Calculations on orthorhombic sodium strontium tin sulfide Na2SrSnS4 (space group Fmm2, #42) with a learned potential, harmonic, on a structure that the potential relaxed and DFT didn't yield an upper-to-lower edge frequency ratio of the lowest phonon band gap (machine-learning potential, 1 if no gap) of 1.13, a MLIP zero-point energy E_ZPE of 33.4 meV/atom and a MLIP vibrational entropy S_vib at 298 K of 271.2 J/(mol K).

Calculations on TiVH3 (space group P4/nmm) (element: H) with PET-OMat, harmonic (on a structure that the potential relaxed and DFT didn't) yield an upper-to-lower edge frequency ratio of the lowest phonon band gap (machine-learning potential, 1 if no gap) of 2.59, a MLIP zero-point energy E_ZPE of 154.4 meV/atom, a MLIP vibrational entropy S_vib at 298 K of 51.5 J/(mol K), a harmonic phonon heat capacity at 298 K calculated with a machine-learned potential of 52.0 J/(mol K) and an average vibrational frequency of H from a machine-learning potential of 1217 cm⁻¹.

Calculations on monoclinic TcRhGeAs (space group P2_1/m, #11) with PET-MAD, harmonic, on a structure that the potential relaxed and DFT didn't yield an upper-to-lower edge frequency ratio of the lowest phonon band gap (machine-learning potential, 1 if no gap) of 1.03, a MLIP zero-point energy E_ZPE of 32.8 meV/atom and a MLIP vibrational entropy S_vib at 298 K of 126.8 J/(mol K).

With a learned potential, harmonic, on a structure that the potential relaxed and DFT didn't, we obtain for trigonal cobalt molybdenum nitride Co7Mo9N16 (space group P-3m1, #164) an upper-to-lower edge frequency ratio of the lowest phonon band gap (machine-learning potential, 1 if no gap) of 1.33, a MLIP zero-point energy E_ZPE of 73.2 meV/atom and a MLIP vibrational entropy S_vib at 298 K of 534 J/(mol K).

Calculations on monoclinic In(OH)3 (indium trihydroxide) (space group Cc, #9) with PET-MAD, harmonic (on a structure that the potential relaxed and DFT didn't) yield an upper-to-lower edge frequency ratio of the lowest phonon band gap (machine-learning potential, 1 if no gap) of 1.08, a MLIP zero-point energy E_ZPE of 171.5 meV/atom, a MLIP vibrational entropy S_vib at 298 K of 98.0 J/(mol K) and a harmonic phonon heat capacity at 298 K calculated with a machine-learned potential of 96.6 J/(mol K). As measured, In(OH)3 (Im-3) has a standard entropy of 100 J/(mol K).